First-principles data

Y3ZrN4 (No. 65) by DFT-r2SCAN → average Bader volume per Y atom 12.8 Å^3, average Bader volume per Zr atom 11.9 Å^3, average Bader volume per N atom 15.1 Å^3
BaSrAu3 (No. 63) by DFT-r2SCAN → average Bader volume per Ba atom 26.8 Å^3, average Bader volume per Sr atom 20.6 Å^3, average Bader volume per Au atom 32.5 Å^3
Sc4CoRh (No. 15) by DFT-r2SCAN → average Bader volume per Sc atom 13.7 Å^3, average Bader volume per Co atom 25.5 Å^3, average Bader volume per Rh atom 37.4 Å^3
V2O5 (No. 63) by r2SCAN+rVV10 → average Bader volume per V atom 7.3 Å^3, average Bader volume per O atom 16.4 Å^3